Simulation summary

At the r2SCAN+rVV10 level, PmBiO2Br2 (P4mm) shows a hole effective mass in the ab plane of 1.2 m_0 and a hole effective mass along [001] of 6.9 m_0. According to r2SCAN+U, La2CoCrO6 (P21/c) has a hole effective mass mh* at 19° from the (001) normal of 3.6 m_0, a m*h,b of 4.0 m_0 and a mh at 19° to [100] of 5.6 m_0. According to r2SCAN+rVV10, C11H12O5 (P-1) has a hole mass mh at 22 degrees from [1−11] of 21 m_0, an effective mass of holes at 16° to the ac-plane normal of 28 m_0 and a hole mass mh at 14 degrees from [10−1] of 49 m_0. According to r²SCAN, ScInIrO6 (P-31c) has a hole effective mass in the ab plane of 5.0 m_0 and a hole effective mass along [001] of 2.1 m_0. At the r2SCAN+U level, Mg3Co3(AsO4)4 (P2_1/c) shows a m*h,b of 29 m_0 and a hole effective mass mh* at 4° from the (001) normal of 42 m_0. According to r2SCAN+rVV10, C6H9ClN2O2 (C2/c) has a mh at 4° to [001] of 2.5 m_0, a m*h,b of 29 m_0 and an effective mass of holes at 4° to the bc-plane normal of 34 m_0. According to r²SCAN, CsCuBe2F8 (R-3) has a hole effective mass in the ab plane of 6.4 m_0 and a hole effective mass along [001] of 5.5 m_0. According to r²SCAN, Ca2Pt3O8 (R-3m) has a hole effective mass in the ab plane of 3.6 m_0 and a hole effective mass along [001] of 3.0 m_0. At the r²SCAN level, SrReN3 (C2/c) shows a hole mass mh at 7 degrees from [101] of 5.8 m_0, a mh at 23° to [001] of 7.1 m_0 and a m*h,b of 13 m_0. According to r²SCAN, Ca2CuFeO3S (P4/nmm) has a hole effective mass in the ab plane of 1.1 m_0. According to r²SCAN, Lu2MoO6 (I-42m) has a hole effective mass in the ab plane of 1.6 m_0. At the r2SCAN+rVV10 level, TlLuTe2 (R-3m) shows a hole effective mass in the ab plane of 0.29 m_0 and a hole effective mass along [001] of 0.14 m_0.